Calculated properties

When P-3m1 Ta2C(10-10) on P63mc AlN(10-10) is calculated with r²SCAN+rVV10, the minimum atom–atom distance between film and substrate is 2.00 Å and the dipole-induced potential shift at the interface is 0.544 eV.
When tetragonal ZnSnAs2(100) with a cubic CdS(100) overlayer, fit 2 is calculated with r²SCAN+rVV10, the d_min across the interface is 2.36 Å.
When tetragonal ZnF2(100) with a cubic HfRu(110) overlayer is calculated with r²SCAN+rVV10, the minimum atom–atom distance between film and substrate is 2.20 Å and the dipole-induced potential shift at the interface is -0.917 eV.
We ran r²SCAN+rVV10 on cubic BaZrO3(100) with a Mn5Si3-type Y5Si3(10-10) overlayer and found that its minimum atom–atom distance between film and substrate is 2.26 Å and its dipole-induced potential shift at the interface is 0.854 eV.
We ran r²SCAN+rVV10 on orthorhombic PdSe2(001) with a tetragonal VNi3(101) overlayer and found that its minimum atom–atom distance between film and substrate is 2.23 Å and its dipole-induced potential shift at the interface is -1.03 eV.
We ran r²SCAN+rVV10 on Fm-3m Au(100) on I-43d Bi4Ge3O12(110) and found that its minimum atom–atom distance between film and substrate is 2.15 Å and its dipole-induced potential shift at the interface is -0.0772 eV.
We ran r²SCAN+rVV10 on rock-salt MgO(100) with a hexagonal Pt2B(0001) overlayer, fit 2 and found that its minimum atom–atom distance between film and substrate is 2.44 Å and its dipole-induced potential shift at the interface is 1.70 eV.
We ran r²SCAN+rVV10 on Pnma TiSi(210) on R-3c TeO3(01-12) and found that its minimum atom–atom distance between film and substrate is 1.68 Å and its dipole-induced potential shift at the interface is -3.23 eV.
We ran r²SCAN+rVV10 on tetragonal ZnSiAs2(110) with a L10 NbIr(100) overlayer and found that its minimum atom–atom distance between film and substrate is 2.40 Å and its dipole-induced potential shift at the interface is -0.16 eV.
When GaSe(0001) (P6_3/mmc) with a D88 Ti5Si3(0001) overlayer is calculated with r²SCAN+rVV10, the minimum atom–atom distance between film and substrate is 2.47 Å and the dipole-induced potential shift at the interface is -1.76 eV.
We ran r²SCAN+rVV10 on trigonal CaIr2P2(10-10) with a hexagonal Ho(10-11) overlayer and found that its minimum atom–atom distance between film and substrate is 2.65 Å and its dipole-induced potential shift at the interface is -0.09 eV.
We ran r²SCAN+rVV10 on 4H SiC(10-10) with an α-Al(100) overlayer and found that its minimum atom–atom distance between film and substrate is 1.96 Å and its dipole-induced potential shift at the interface is -0.367 eV.
When Fm-3m SrCl2(111) on Cmc21 Si2N2O(100), fit 3 is calculated with r²SCAN+rVV10, the minimum atom–atom distance between film and substrate is 2.13 Å.
We ran r²SCAN+rVV10 on trigonal CaZn2P2(0001) with a cubic NiAl(111) overlayer and found that its minimum atom–atom distance between film and substrate is 2.18 Å and its dipole-induced potential shift at the interface is -0.157 eV.
We ran r²SCAN+rVV10 on rock-salt MgO(100) with a trigonal Sb2Te(0001) overlayer and found that its minimum atom–atom distance between film and substrate is 3.42 Å and its dipole-induced potential shift at the interface is 0.11 eV.
When monoclinic ZrSe3(001) with a WC-type MoP(10-10) overlayer is calculated with r²SCAN+rVV10, the minimum atom–atom distance between film and substrate is 3.30 Å and the dipole-induced potential shift at the interface is 0.26 eV.
When chalcopyrite CuAlTe2(001) with a tetragonal YSi2(001) overlayer is calculated with r²SCAN+rVV10, the minimum atom–atom distance between film and substrate is 2.30 Å.
When SiO2(100) (I-42d) with a tetragonal La2Pd2O5(111) overlayer is calculated with r²SCAN+rVV10, the minimum atom–atom distance between film and substrate is 1.61 Å.
When cubic SrTiO3(110) with a cubic RhSi(110) overlayer is calculated with r²SCAN+rVV10, the minimum atom–atom distance between film and substrate is 1.66 Å and the dipole-induced potential shift at the interface is 1.24 eV.
We ran r²SCAN+rVV10 on P42/mnm IrO2(101) on R-3c IrF3(11-20) and found that its minimum atom–atom distance between film and substrate is 1.99 Å.
We ran r²SCAN+rVV10 on orthorhombic perovskite NaMgF3(010) with a cubic LuMg(110) overlayer and found that its minimum atom–atom distance between film and substrate is 2.18 Å and its dipole-induced potential shift at the interface is 1.75 eV.
We ran r²SCAN+rVV10 on Fd-3m C(100) on Pm-3m RbGeI3(100) and found that its minimum atom–atom distance between film and substrate is 2.00 Å.
We ran r²SCAN+rVV10 on cubic Mg2Sn(111) with a tetragonal TaO2(100) overlayer and found that its minimum atom–atom distance between film and substrate is 1.96 Å and its dipole-induced potential shift at the interface is 1.73 eV.
When I-4 Ni3P(110) on Pbca PdSe2(001) is calculated with r²SCAN+rVV10, the minimum atom–atom distance between film and substrate is 2.24 Å and the dipole-induced potential shift at the interface is 0.13 eV.
We ran r²SCAN+rVV10 on Pnma NiSi(001) on Pnma Sr2Si(100) and found that its minimum atom–atom distance between film and substrate is 2.29 Å and its dipole-induced potential shift at the interface is 3.17 eV.
When rhombohedral CdCN2(01-12) with a trigonal Ni2In3(10-10) overlayer is calculated with r²SCAN+rVV10, the minimum atom–atom distance between film and substrate is 1.99 Å and the dipole-induced potential shift at the interface is 0.06 eV.
When P-3m1 Pr2O3(0001) on Fd-3m Si(111) is calculated with r²SCAN+rVV10, the minimum atom–atom distance between film and substrate is 1.70 Å.
We ran r²SCAN+rVV10 on cubic SiGe(110) with an orthorhombic Ni3B(010) overlayer and found that its minimum atom–atom distance between film and substrate is 2.13 Å and its dipole-induced potential shift at the interface is 0.03 eV.
We ran r²SCAN+rVV10 on Fm-3m Cu(100) on P21 AsS2(100) and found that its minimum atom–atom distance between film and substrate is 2.16 Å and its dipole-induced potential shift at the interface is -0.243 eV.
When trigonal Te(10-10) with a hexagonal VB2(10-12) overlayer is calculated with r²SCAN+rVV10, the minimum atom–atom distance between film and substrate is 2.20 Å and the dipole-induced potential shift at the interface is -0.654 eV.
We ran r²SCAN+rVV10 on cubic La2O3(110) with a cubic AuZn(110) overlayer and found that its minimum atom–atom distance between film and substrate is 1.92 Å and its dipole-induced potential shift at the interface is 2.75 eV.
When Cmc21 Rb2S3(100) on Pn-3m Cu2O(110) is calculated with r²SCAN+rVV10, the minimum atom–atom distance between film and substrate is 2.09 Å.